Computed values

With LDA, we obtain for PbSnS2 in R-3m a unit cell volume (hexagonal axes, Z = 3) of 293.6 Å³.
Calculations on Co4NiSi10 in I4/mmm with PBEsol yield a unit cell volume (30 atoms) of 376.7 Å³ and a volume per atom of 12.56 Å³.
Calculations on ZrSnS2Se2 in P-3m1 with PBE+D3(BJ) yield a unit cell volume (6 atoms) of 139.7 Å³.
Calculations on rock-salt titanium(III) nitride in Fm-3m with LAK yield a unit cell volume (8 atoms) of 78.11 Å³.
With BEEF-vdW, we obtain for YPd6Sb in P4/mmm a unit cell volume of 139.7 Å³, a number of atoms in the cell of 8 and a volume per atom of 17.46 Å³.
Calculations on GeSnO2 in Imma with PET-OMat-S (machine-learned potential) yield a unit cell volume of 270.4 Å³, a number of formula units Z of 4 and a volume per atom of 16.90 Å³.
With PBEsol, we obtain for V2C (vanadium hemicarbide) in Pnma a unit cell volume (12 atoms) of 128.0 Å³.
With r2SCAN, we obtain for Fe4Ir4B in P4/mmm a unit cell volume (Z = 1) of 114.6 Å³ and a volume per atom of 12.73 Å³.
With PBEsol, we obtain for Hg4Zn2Se3Te3 in Cm a unit cell volume (24 atoms) of 707.5 Å³.
Calculations on CdP2O6 (cadmium metaphosphate) in C2/c with PBE yield a unit cell volume (Z = 4) of 489.1 Å³.
Calculations on HfZr2SiO8 in Cmm2 with PBE+U yield a unit cell volume of 279.6 Å³ and a number of formula units Z of 2.
With r2SCAN, we obtain for Sr2ScMg3Sn4 in P-4m2 a unit cell volume of 284.8 Å³, a number of atoms in the cell of 10 and a volume per atom of 28.48 Å³.
Calculations on CaI2 in P-3m1 with HSE06+D3 yield a unit cell volume of 114.3 Å³, a number of formula units Z of 1 and a volume per atom of 38.11 Å³.
With vdW-DF2, we obtain for Hf2Co6B in Fm-3m a unit cell volume (Z = 4) of 453.8 Å³ and a volume per atom of 12.61 Å³.
With PET-MAD-S 1.6 (machine-learned potential), we obtain for ordered CdTe0.5S0.25Se0.25 in Cm a unit cell volume of 495.6 Å³, a number of atoms in the cell of 16 and a volume per atom of 30.98 Å³.
With rev-vdW-DF2, we obtain for Hf2SnSe4Te2 in C2/m a unit cell volume of 500.0 Å³ and a number of atoms in the cell of 18.
With LDA, we obtain for Sc2ZrAg in Fm-3m a unit cell volume of 317.3 Å³, a number of atoms in the cell of 16 and a volume per atom of 19.83 Å³.
Calculations on NbNi2 in Cmcm with PBEsol yield a unit cell volume of 153.5 Å³ and a number of formula units Z of 4.
With r2SCAN, we obtain for NdBiO4 in P2/c a unit cell volume of 171.0 Å³ and a number of formula units Z of 2.
With MACE-MPA-0 (machine-learned potential), we obtain for Li2PbTiO4 in I-4m2 a unit cell volume of 205.8 Å³, a number of formula units Z of 2 and a volume per atom of 12.86 Å³.
With r2SCAN+rVV10, we obtain for Ba5Sb2Te in Pnma a unit cell volume (32 atoms) of 1358 Å³.
Calculations on V3Ni4Pt2 in Immm with r2SCAN yield a unit cell volume (18 atoms) of 221.8 Å³ and a volume per atom of 12.32 Å³.
Calculations on LiBaSeH in P4/nmm with PBEsol yield a unit cell volume (Z = 2) of 177.9 Å³.
Calculations on Si2Te3 (silicon sesquitelluride) in R3 with HSE06 yield a unit cell volume (hexagonal axes) of 2827 Å³ and a number of formula units Z of 12.
With RPBE, we obtain for rock-salt MgS in Fm-3m a unit cell volume (Z = 4) of 146.7 Å³.
With r2SCAN, we obtain for PdCu4Au3 in Pmma a unit cell volume of 226.9 Å³, a number of atoms in the cell of 16 and a volume per atom of 14.18 Å³.
Calculations on MoTeSe in R3m with optB88-vdW yield a unit cell volume (hexagonal axes, Z = 3) of 218.8 Å³.
Calculations on WC-type molybdenum monophosphide with PBE yield a unit cell volume (Z = 1) of 29.10 Å³.
Calculations on Cu12As4S13 tennantite with PBEsol yield a unit cell volume of 1015 Å³ and a number of atoms in the cell of 58.
With r2SCAN, we obtain for TiNiAgAl in F-43m a unit cell volume of 229.3 Å³ and a number of formula units Z of 4.
Calculations on cubic perovskite cesium trichlorogermanate with PET-OMAD-S (machine-learned potential) yield a unit cell volume (Z = 1) of 141.6 Å³.
Calculations on MnP-type zirconium monotelluride with r2SCAN yield a unit cell volume of 198.2 Å³ and a number of formula units Z of 4.